| compound | symmetry | method | result |
|---|---|---|---|
| Lu3AgAu2In3 | P-62m, no. 189 | r²SCAN | cell volume (9 atoms) 196.4 Å³ |
| AgPbSeF | P4/nmm, no. 129 | HSE06 | cell volume (8 atoms) 163.3 Å³ |
| Ag2Al5 | R-3m | r²SCAN | volume of the conventional unit cell (hexagonal axes) 342.5 Å³; number of formula units Z 3 |
| Pb3SnTe4 | C2/m | CHGNet 0.3.0 (machine-learned potential) | volume of the conventional unit cell 556.8 Å³; number of formula units Z 2 |
| CaMgNi4 | F-43m | r²SCAN | conventional cell volume 335.0 Å³; number of atoms in the cell 24 |
| BaRaPb2F8 | P4/mmm, no. 123 | r²SCAN | cell volume (12 atoms) 227.5 Å³ |
| Cu72SnSi23 | P-6m2, no. 187 | r²SCAN | cell volume V 1128 Å³; number of formula units Z 1 |
| SnTi2Se6 | C2/m, no. 12 | rVV10 | cell volume 447.5 Å³; number of atoms in the cell 18 |
| Ta5NbC6 | P-3m1 | PBE | conventional cell volume (12 atoms) 134.6 Å³ |
| BaSrZnAs2 | Cmc21 | HSE06 | unit-cell volume (Z = 4) 579.8 Å³; volume per atom 28.99 Å³ |
| Cd2ZnS3 | I-4m2 | Stillinger-Weber (force field) | unit-cell volume (12 atoms) 276.0 Å³ |
| ordered Cs0.5Li0.5CuI2 | I222, no. 23 | r2SCAN+rVV10 | unit cell volume (16 atoms) 598.7 Å³ |
| indium oxide | C2/m, no. 12 | PBEsol | cell volume (Z = 4) 263.9 Å³ |
| SrCaMgAsP | Cmc2_1, no. 36 | r2SCAN+rVV10 | conventional cell volume (20 atoms) 505.8 Å³ |
| C14 HfFe2 | P63/mmc | r²SCAN | unit cell volume (12 atoms) 174.3 Å³ |
| CdI2-type hafnium disulfide | - | LDA | cell volume V (3 atoms) 62.57 Å³; volume per atom 20.86 Å³ |